{"formula": "Ba2SeTe", "sg": "R-3m", "xc": "DFT (LDA)", "cell volume V (hexagonal axes, 12 atoms) [Å³]": 448.3}
{"formula": "Si3Ge2Sn", "sg": "Imm2", "xc": "GFN1-xTB (tight binding)", "conventional cell volume [Å³]": 290.8, "number of formula units Z": 2, "volume per atom [Å³]": 24.23}
{"formula": "Mg2AsBiO6", "sg": "R3", "xc": "HSEsol", "conventional cell volume (hexagonal axes, 30 atoms) [Å³]": 332.7}
{"formula": "MnCs2S2", "sg": "Ibam", "xc": "DFT (r2SCAN)", "remark": "not the ground state", "volume of the unit cell [Å³]": 668.2, "number of atoms in the cell": 20}
{"formula": "gamma-Ge3N4", "sg": "Fd-3m", "xc": "MACE-MPA-0 (machine-learned potential)", "volume of the unit cell [Å³]": 576.4, "number of formula units Z": 8}
{"formula": "Zn2AuMg", "sg": "I-4m2", "xc": "DFT (LDA)", "unit-cell volume (Z = 2) [Å³]": 120.7, "volume per atom [Å³]": 15.09}
{"formula": "Mn2PBr", "sg": "P3m1", "xc": "PET-OMat-S (machine-learned potential)", "remark": "not the ground state; doubtful: it relaxed to a cell whose proportions differ from the given one's by over 8%", "cell volume V [Å³]": 96.66, "number of formula units Z": 1}
{"formula": "B20 NiSi", "sg": "P2_13", "xc": "DFT (r2SCAN)", "cell volume [Å³]": 88.96, "number of formula units Z": 4, "volume per atom [Å³]": 11.12}
{"formula": "AlGa3InPAs4", "sg": "Cm", "xc": "DFT (r2SCAN)", "volume of the unit cell [Å³]": 466.2, "number of formula units Z": 2}
{"formula": "Cu2ZnGeTe3S", "sg": "Cm", "xc": "HSE06+D3", "unit cell volume (Z = 2) [Å³]": 381.6}
{"formula": "Sn4Se9", "sg": "P-3m1", "xc": "r2SCAN+rVV10", "conventional cell volume [Å³]": 675.5, "number of atoms in the cell": 26, "volume per atom [Å³]": 25.98}
{"formula": "Pb2Mg3Ba", "sg": "C2/m", "xc": "DFT (r2SCAN)", "unit cell volume [Å³]": 721.2, "number of atoms in the cell": 24}